First-principles data

r2SCAN with spin–orbit coupling predicts that SrCrRhP₂ [I4̄m2] has a phosphorus orbital moment m_orb for S ∥ c of 0.002 Bohr magnetons and a P orbital moment for magnetization along the a axis of 0.002 Bohr magnetons. r2SCAN with spin–orbit coupling gives Mn₂Bi₃ [R3̄c] a manganese orbital moment m_orb for S ∥ c of 0.070 Bohr magnetons and a Mn orbital moment for magnetization along the a axis of 0.071 Bohr magnetons. r2SCAN with spin–orbit coupling gives CrHfF6 [I4/mmm] a chromium orbital moment m_orb for S ∥ c of -0.043 Bohr magnetons. r2SCAN with spin–orbit coupling predicts that YFeB₂ [Pnma] has an iron orbital moment m_orb for S ∥ c of 0.037 Bohr magnetons. r2SCAN with spin–orbit coupling gives K₂MnVF₆ [Fm3̄m] a V orbital moment for magnetization along the a axis of -0.026 Bohr magnetons. r2SCAN with spin–orbit coupling gives Co₃Ni₂Pt₂ [C2/m] a local orbital moment on Pt with [0.05 0 1] as the spin quantisation axis of 0.095 Bohr magnetons. r2SCAN with spin–orbit coupling predicts that TiMnCu₄Zn₂ [P4/mmm] has a copper orbital moment m_orb for S ∥ c of 0.002 Bohr magnetons and a Cu orbital moment for magnetization along the a axis of 0.003 Bohr magnetons. r2SCAN with spin–orbit coupling predicts that NbFe₂Pd [P4/mmm] has a niobium orbital moment m_orb for S ∥ c of -0.020 Bohr magnetons, a palladium orbital moment m_orb for S ∥ c of 0.006 Bohr magnetons, a Nb orbital moment for magnetization along the a axis of -0.020 Bohr magnetons and a Pd orbital moment for magnetization along the a axis of 0.003 Bohr magnetons. r2SCAN with spin–orbit coupling predicts that MnRh₄ [I4/m] has a rhodium orbital moment m_orb for S ∥ c of -0.006 Bohr magnetons and a Rh orbital moment for magnetization along the a axis of -0.009 Bohr magnetons. r2SCAN with spin–orbit coupling gives Fr₂RbCrF₆ [Fm3̄m] a Cr orbital moment for magnetization along the a axis of -0.026 Bohr magnetons. r2SCAN with spin–orbit coupling gives TiMnAu₄ [P4/mmm] a Ti orbital moment for magnetization along the a axis of -0.006 Bohr magnetons. r2SCAN with spin–orbit coupling gives MgMnWO₆ [P4₂nm] a Mn orbital moment for magnetization along the a axis of -0.024 Bohr magnetons.